{"formula": "LiSr2BiSe", "sg": "P21/m, #11", "xc": "r2SCAN", "unit cell volume [Å³]": 299.9, "number of atoms in the cell": 10}
{"formula": "HfMoN2", "sg": "P-6m2, #187", "xc": "PET-OMat-S (machine-learned potential)", "unit cell volume [Å³]": 50.49, "number of atoms in the cell": 4, "volume per atom [Å³]": 12.62}
{"formula": "RbSrBi", "sg": "F-43m, #216", "xc": "r2SCAN", "unit cell volume (Z = 4) [Å³]": 574.7}
{"formula": "CrMoCl6", "sg": "Cm", "xc": "r2SCAN", "unit cell volume (Z = 4) [Å³]": 773.1}
{"formula": "NiCo6Ag", "sg": "P4/mmm, #123", "xc": "EAM (force field)", "unit cell volume [Å³]": 95.92, "number of atoms in the cell": 8}
{"formula": "YCuAl", "sg": "P-62m", "xc": "PBEsol", "unit cell volume [Å³]": 167.1, "number of atoms in the cell": 9}
{"formula": "AuPbAs", "sg": "P213", "xc": "LDA", "unit cell volume [Å³]": 271.2, "number of atoms in the cell": 12, "volume per atom [Å³]": 22.60}
{"formula": "Mg3In2Si3O12", "sg": "Pnma, #62", "xc": "PBEsol", "unit cell volume [Å³]": 924.8, "number of atoms in the cell": 80, "volume per atom [Å³]": 11.56}
{"formula": "corundum-type Mg4Ta2O9", "xc": "PET-MAD-S 1.6 (machine-learned potential)", "unit cell volume [Å³]": 322.3, "number of formula units Z": 2}
{"formula": "Sc2SnSiO7", "sg": "Cm", "xc": "r2SCAN", "unit cell volume (22 atoms) [Å³]": 283.1, "volume per atom [Å³]": 12.87}
{"formula": "FeIrP", "sg": "Amm2, #38", "xc": "PET-OMat-S (machine-learned potential)", "unit cell volume [Å³]": 230.8, "number of atoms in the cell": 18, "volume per atom [Å³]": 12.82}
{"formula": "Mg3GeS4", "sg": "I-42m, #121", "xc": "r2SCAN+rVV10", "unit cell volume [Å³]": 379.9, "number of formula units Z": 2, "volume per atom [Å³]": 23.75}
{"formula": "CoAu3", "sg": "Pm-3m", "xc": "EAM (force field)", "remark": "not the ground state", "unit cell volume (Z = 1) [Å³]": 61.98}
{"formula": "InPbSi", "sg": "P63/mmc, #194", "xc": "r2SCAN", "unit cell volume [Å³]": 148.2, "number of atoms in the cell": 6, "volume per atom [Å³]": 24.70}
{"formula": "Zn2TaNb3N8", "sg": "R-3m, #166", "xc": "PBEsol", "unit cell volume (hexagonal axes) [Å³]": 492.0, "number of formula units Z": 3}
{"formula": "Y4Ge2BrCl3", "sg": "Pmm2, #25", "xc": "HSEsol", "unit cell volume [Å³]": 271.7, "number of formula units Z": 1}
{"formula": "YTaO4", "sg": "P-4m2, #115", "xc": "PBE+U", "unit cell volume (6 atoms) [Å³]": 70.00}
{"formula": "Na2LaSbSe4", "sg": "P2/m, #10", "xc": "HSE06", "unit cell volume [Å³]": 217.2, "number of atoms in the cell": 8}
{"formula": "NdHf3S6", "sg": "I41/amd", "xc": "r2SCAN+rVV10", "unit cell volume (80 atoms) [Å³]": 1766}
{"formula": "AcPt2Ga3", "sg": "Cmcm, #63", "xc": "r2SCAN", "unit cell volume [Å³]": 467.3, "number of atoms in the cell": 24}
{"formula": "Pd2NiSb6", "sg": "P-31m", "xc": "PBEsol", "unit cell volume [Å³]": 203.8, "number of formula units Z": 1}
{"formula": "MgV2Rh3", "sg": "P4/mmm, #123", "xc": "SevenNet-0 (machine-learned potential)", "unit cell volume (Z = 1) [Å³]": 86.60}
{"formula": "Sc2InGaN4", "sg": "R3m, #160", "xc": "rev-vdW-DF2", "unit cell volume (hexagonal axes) [Å³]": 273.6, "number of formula units Z": 3, "volume per atom [Å³]": 11.40}
{"formula": "AuAg", "sg": "P21/m, #11", "xc": "PBEsol", "unit cell volume [Å³]": 67.23, "number of formula units Z": 2}